[PET-OMat-S+D3(BJ) (machine-learned potential)] MgSiN2 (P3m1, No. 156): unit cell volume = 43.18 Å³, number of atoms in the cell = 4